Calculations on TiRhCu [C2/c] with r²SCAN yield an average Bader charge of Ti of 1.46 e, an average Bader charge of Rh of -1.12 e and an average Bader charge of Cu of -0.34 e. With r²SCAN+rVV10, we obtain for Rb3LiTl4Br8 [C2/m] an average volume per atom of 35.9 Å³/atom. Calculations on Ba3As2 [P-3m1] with HSE06 yield a computed bandgap energy of 0.75 eV. With r²SCAN, we obtain for WFeRhPt [I-4m2] a shear modulus of 137 GPa, a Young modulus of 351 GPa, a Poisson's ratio (μ) of 0.28, a D_calc of 15.8 g/cm³, a bulk modulus (K) of 272 GPa and a universal anisotropy index A^U of 1.0.